Simulation summary

wurtzite-derived Mg2SbN3 (Cmc21) was studied in r2SCAN+rVV10, where its unit-cell volume (Z = 4) equals 321.8 Å³.

Within r2SCAN meta-GGA, trigonal Zn₄Ga₂Al₃ (P3m1) is found to have a unit-cell volume (9 atoms) of 143.3 Å³.

Ir4Sn3Pb5 (P-43m) was studied in revTPSS, where its unit-cell volume (Z = 1) equals 273.8 Å³ and its volume per atom equals 22.81 Å³.

orthorhombic HfSiO₄ (Cmmm) was studied in GGA-PBE, where its unit-cell volume equals 125.9 Å³ and its number of formula units Z equals 2.

Within PET-OMat-S (machine-learned potential), orthorhombic Mn₂InGa₂ (Cmmm) (remark: not the ground state) is found to have a unit-cell volume (10 atoms) of 164.4 Å³ and a volume per atom of 16.44 Å³.

MgSc4Zr (P4/mmm) was studied in r2SCAN meta-GGA, where its unit-cell volume (6 atoms) equals 144.5 Å³.

CaFe2HfO6 (R32) was studied in GGA-PBEsol, where its unit-cell volume (hexagonal axes, 30 atoms) equals 304.9 Å³.

monoclinic Ag₂Mn₃V₃O₁₂ (C2/c) was studied in r2SCAN+U, where its unit-cell volume equals 989.6 Å³ and its number of atoms in the cell equals 80.